DFT results

| compound | symmetry | lab value | method | calculated bandgap energy [eV] |
|---|---|---|---|---|
| CuIn2GeO6 | No. 1 | - | HSE06 | 3.10 |
| Na11Nb4O16 | C2/m | - | r2SCAN | 0.06 |
| Bi2GeO5 | No. 36 | Bi2GeO5 (orthorhombic, Cmc21): optical gap 3.35 eV (powder, nanostructure, from absorption edge near 370 nm, nanosheet microflowers, UV-vis diffuse reflectance) | HSE06 | 3.76 |
| Cd2Cr3O8 | No. 2 | - | HSE06 | 1.96 |